Simulation summary

Within HSE06 + SOC, free holes in hexagonal tungsten trioxide (P6/mmm, no. 191) is found to have a maximum PF/τ at 300 K of 25 ×10¹⁰ W/(m K² s), a maximum PF/τ at 600 K of 49 ×10¹⁰ W/(m K² s) and a maximum PF/τ at 900 K of 67 ×10¹⁰ W/(m K² s). Within r2SCAN meta-GGA, Y2AgAu (P4/mmm, no. 123) is found to have a n(Y 4d) per atom summed over filled states of 2.1, a centroid of the occupied Y 4d PDOS (EF = 0) of -2.25 eV, a n(Ag 4d) per atom summed over filled states of 9.7, a centroid of the occupied Ag 4d PDOS (EF = 0) of -5.19 eV, a n(Au 5d) per atom summed over filled states of 9.6 and a centroid of the occupied Au 5d PDOS (EF = 0) of -5.07 eV. Ti2Ga3N5 (Imm2, no. 44) (lattice fixed to that of Sc2Ga3N5) was studied in DFT (PBEsol), where its softest optical mode frequency at q = 0 (negative if unstable) equals 111.5 cm-1. Sc2PdB3C3Bi (P3) was studied in r2SCAN meta-GGA (remark: without spin-orbit coupling), where its computed bandgap equals 0.00 eV. The (311) face of Ba2CuF6 (Cmce, no. 64) (F termination above 2 F) was studied in r2SCAN meta-GGA, where its mean tensile surface stress (τ11 + τ22)/2 equals 0.7 N/m. TiTa2C3 (Immm, no. 71) (lattice fixed to that of HfTa2C3) was studied in r2SCAN meta-GGA (remark: without LO-TO splitting), where its highest optical phonon frequency at Γ equals 621 cm-1. CsRbV2N4 (F-43m, no. 216) was studied in HSE06 hybrid DFT, where its computed bandgap equals 1.27 eV. YScIn2N4 (R-3m, no. 166) (at 5 GPa) was studied in DFT (PBEsol), where its computed min. direct gap equals 2.146 eV. Sr3MgGe2 (Ibam, no. 72) was studied in r2SCAN meta-GGA, where its G equals 18.3 GPa, its Young's modulus of elasticity equals 45.8 GPa, its transverse contraction ratio equals 0.25, its density equals 3.81 g/cm³, its bulk modulus (K) equals 29.5 GPa and its universal anisotropy index (5G_V/GR + KV/KR − 6) equals 1.4. Within r2SCAN meta-GGA, Ba2CaAl2Ge2 (Immm, no. 71) is found to have a formation energy of -0.56 eV/atom. Within r2SCAN+rVV10, Ba6TeS5 (C2/m, no. 12) (absolute temperature 600 K) is found to have a cubic-to-harmonic force ratio in percent at classical thermal displacements of 28 and a 4ph percentage of the scattering rate of heat-carrying modes of 11. Within r2SCAN meta-GGA, Pd6Ag5Bi (Cmmm, no. 65) is found to have an interband ε2 averaged over 800–2500 nm of 39. La6Sb3As2P (C2/m, no. 12) was studied in r2SCAN+rVV10, where its CIE L* equals 64, its CIELAB a* equals 2, its b* (CIELAB color) equals -6 and its CIELAB chroma C* equals 6. matteuccite (NaHSO4·H2O) was studied in r2SCAN meta-GGA, where its max. EO coefficient rij equals 2.73 pm/V, its largest product of the cubed refractive index and the Pockels coefficient equals 8.77 pm/V and its max. EO figure of merit n³r/εr (εr parallel to the field) equals 1.48 pm/V. Within HSE06 hybrid DFT, Mo3S3I (R-3, no. 148) is found to have a maximum magnitude of the atomic-sphere moment μ(Mo) of 0.18 μ_B. Within PBEsol+DMFT, MoSi2-type FeAl2 (I4/mmm) is found to have a largest long-lived d-shell local moment in the paramagnetic state of 0.068 μ_B, a maximum equal-time d-shell moment of 1.587 μ_B and a m*/m_band of 1.308. AgCrZrS4 (Imma, no. 74) was studied in r2SCAN meta-GGA (remark: without LO-TO splitting), where its highest optical phonon frequency at Γ equals 372 cm-1. dhcp copper was studied in r2SCAN meta-GGA, where its ħω_ph at 50% of cumulative ρ(77 K) equals 17 meV. Within r2SCAN+rVV10, tetragonal SrWO4(001) covered by hexagonal CuAlO2(10-10) is found to have an interface separation energy of 0.556 J/m^2, a closest atomic contact across the interface of 2.42 angstrom and an interface dipole of 0.442 eV. Within r2SCAN meta-GGA, BaTiRuP2 (I-4m2, no. 119) is found to have a ρλ along the worst axis of 66.8 ×10⁻¹⁶ Ω m². K3Ag2Cl7 (I4/mmm) was studied in r2SCAN+rVV10, where its absorption cross section per unit volume of a small sphere in water from 400 to 700 nm equals 12 μm²/μm³ and its absorption cross section per unit volume of a small sphere in water from 700 to 1350 nm equals 39 μm²/μm³. amorphous As21S79 was studied in r2SCAN+rVV10 (remark: a learned potential made the glass; this method failed its lab check; its conductivities tend to be low), where its Allen-Feldman thermal conductivity at 600 K equals 0.162 W m⁻¹ K⁻¹. Within r2SCAN meta-GGA, Zr3NiSi2 (Pnma) is found to have an absorption cross section per unit volume of a small sphere in water from 400 to 700 nm of 15 μm²/μm³ and an absorption cross section per unit volume of a small sphere in water from 700 to 1350 nm of 5.0 μm²/μm³. GdNiAs (P6_3/mmc, no. 194) was studied in PBEsol+U, where its mean density of states in a window of roughly ±0.2 eV centred on EF equals 0.386 states/eV per atom, its spin polarization P close to the Fermi level equals 40.08 % and its largest on-site spin moment equals 6.937 μ_B. HfTi2O6 (P2_1/c, no. 14) was studied in r2SCAN+rVV10, where its density equals 6.01 g/cm³, its energy relative to the most stable decomposition products equals 26 meV atom⁻¹ and its energy of cohesion equals 7.25 eV/atom. Within DFT (PBEsol), Cu8Ga (I4/mmm) is found to have a mean density of states in a window of roughly ±0.2 eV centred on EF of 0.328 states/eV per atom, a Hill shear modulus of 52.80 GPa, a Young's modulus (Voigt–Reuss–Hill average) of 142.8 GPa, an elastic tensor component C11 of 257.6 GPa, an elastic tensor component C12 of 84.41 GPa and an elastic tensor component C13 of 142.4 GPa. Within r2SCAN meta-GGA, SrRhPt (Imma, no. 74) is found to have a mean atoms-in-molecules (AIM) charge on Sr of 1.33 e, a mean atoms-in-molecules (AIM) charge on Rh of -0.50 e and a mean atoms-in-molecules (AIM) charge on Pt of -0.83 e. Within r2SCAN+rVV10, Sr2InSbS5 (Cmc2_1, no. 36) is found to have a hole effective mass along [100] of 0.42 m_e, a hole effective mass along the c axis of 0.62 m_e and a hole effective mass along [010] of 1.5 m_e. La2ZrTiIr2 (Ibam, no. 72) was studied in r2SCAN meta-GGA, where its DOS at the Fermi level (SOC included) equals 1.06 per eV per atom and its cohesive energy per atom with spin-orbit coupling (SOC) equals 5.86 eV/atom. Substitutional Co on the W site (Co_W) in Bi2W2O9 (Pbcn, no. 60) was studied in HSE06 hybrid DFT, where its (+/2+) thermodynamic transition level above the valence band edge equals 0.56 eV, its (+/2+) thermodynamic transition level below the conduction band edge equals 3.01 eV, its (3-/+) thermodynamic transition level above the valence band edge equals 1.21 eV, its (3-/+) thermodynamic transition level below the conduction band edge equals 2.36 eV, its (4-/3-) thermodynamic transition level above the valence band edge equals 2.07 eV and its (4-/3-) thermodynamic transition level below the conduction band edge equals 1.50 eV. Within HSE06 hybrid DFT, Ti3MoAl4 (C2, no. 5) is found to have a mean density of states in a window of roughly ±0.2 eV centred on EF of 0.585 states/eV per atom. Within r2SCAN meta-GGA, ordered Ta2.5Nb0.5C2 (C2/m, no. 12) is found to have a mean atoms-in-molecules (AIM) charge on Ta of 1.23 e, a mean atoms-in-molecules (AIM) charge on Nb of 1.82 e and a mean atoms-in-molecules (AIM) charge on C of -1.99 e.